Computed values

r²SCAN+rVV10 with HSE06 band edges gives O vacancy in PtO2 [P63mc] (site 2a at 0 0 0.11) an E_ZPL (hole capture, initial charge -1) of 2.29 eV, a reorganization energy for hole capture by the q = -1 defect of 0.25 eV, an average phonon energy ⟨ħω⟩ for hole trapping at a defect of charge -1 of 46 meV, a Huang–Rhys factor (lower bound) for hole capture in the -1 charge state of 5.4, a classical energy barrier for hole capture by multiphonon emission at charge -1 of 4.24 eV and an Eem (radiative h⁺ capture, initial charge -1) of 2.05 eV.
r²SCAN with HSE06 band edges predicts that a missing silicon atom in orthorhombic bismuth metasilicate [Cmc21] has a 0–0 transition energy for electron capture starting from charge state 0 of 2.13 eV, a relaxation energy for electron capture in charge state 0 of 1.14 eV, a mean phonon energy of the q → q − 1 electron-capture transition with q = 0 of 99 meV, a classical barrier for nonradiative electron capture in the 0 charge state of 0.22 eV, a peak photon energy emitted if electron capture by the 0 charge state is radiative of 0.99 eV and a PL band width W(300 K) for electron capture by the 0 state of 0.81 eV.
r²SCAN with HSE06 band edges predicts that a titanium-on-silicon antisite in fresnoite (Ba2TiSi2O8) (remark: further charges may be stable) has a 0–0 transition energy for electron capture starting from charge state +1 of 4.85 eV, a relaxation energy for electron capture in charge state +1 of 1.39 eV, a mean phonon energy of the q → q − 1 electron-capture transition with q = +1 of 72 meV, a classical barrier for nonradiative electron capture in the +1 charge state of 2.17 eV, a peak photon energy emitted if electron capture by the +1 charge state is radiative of 3.47 eV and a PL band width W(300 K) for electron capture by the +1 state of 0.79 eV.
r²SCAN+rVV10 with HSE06 band edges gives a substitutional germanium impurity in fibrous red phosphorus (site multiplicity 2, Wyckoff letter i, coordinates 0.29, 0.37, 0.33) a 0–0 transition energy for electron capture starting from charge state 0 of 1.25 eV, a relaxation energy for electron capture in charge state 0 of 0.28 eV, a mean phonon energy of the q → q − 1 electron-capture transition with q = 0 of 24 meV, a lower bound on the HR factor for electron capture at charge 0 of 11.2, a classical barrier for nonradiative electron capture in the 0 charge state of 0.86 eV and a peak photon energy emitted if electron capture by the 0 charge state is radiative of 0.97 eV.
r²SCAN with HSE06 band edges gives a missing oxygen atom in Ca3MgO4 [Cmmm] (Wyck. 4h, x/a = 0.26, y/b = 0, z/c = 0.5) (remark: further charges may be stable) a 0–0 transition energy for electron capture starting from charge state +2 of 3.12 eV, a relaxation energy for electron capture in charge state +2 of 0.92 eV, a mean phonon energy of the q → q − 1 electron-capture transition with q = +2 of 56 meV, a lower bound on the HR factor for electron capture at charge +2 of 16.5, a classical barrier for nonradiative electron capture in the +2 charge state of 1.30 eV and a peak photon energy emitted if electron capture by the +2 charge state is radiative of 2.19 eV.
r²SCAN with HSE06 band edges predicts that a nitrogen self-interstitial in aluminum nitride (AlN) [P42/mnm] has a 0–0 transition energy for electron capture starting from charge state 0 of 2.90 eV, a relaxation energy for electron capture in charge state 0 of 1.17 eV, a mean phonon energy of the q → q − 1 electron-capture transition with q = 0 of 89 meV, a lower bound on the HR factor for electron capture at charge 0 of 13.1, a classical barrier for nonradiative electron capture in the 0 charge state of 0.65 eV and a peak photon energy emitted if electron capture by the 0 charge state is radiative of 1.74 eV.
r²SCAN with HSE06 band edges gives P on Al's site in zinc-blende AlP [F-43m] an E_ZPL (hole capture, initial charge +1) of 1.19 eV, a reorganization energy for hole capture by the q = +1 defect of 0.30 eV, an average phonon energy ⟨ħω⟩ for hole trapping at a defect of charge +1 of 42 meV, a Huang–Rhys factor (lower bound) for hole capture in the +1 charge state of 7.1, a classical energy barrier for hole capture by multiphonon emission at charge +1 of 0.65 eV and an Eem (radiative h⁺ capture, initial charge +1) of 0.88 eV.
r²SCAN with HSE06 band edges gives I vacancy in Mg8B5N10I [Imma] an E_ZPL (hole capture, initial charge 0) of 2.97 eV, a reorganization energy for hole capture by the q = 0 defect of 0.70 eV, an average phonon energy ⟨ħω⟩ for hole trapping at a defect of charge 0 of 57 meV, a Huang–Rhys factor (lower bound) for hole capture in the 0 charge state of 12.3, a classical energy barrier for hole capture by multiphonon emission at charge 0 of 1.85 eV and an Eem (radiative h⁺ capture, initial charge 0) of 2.27 eV.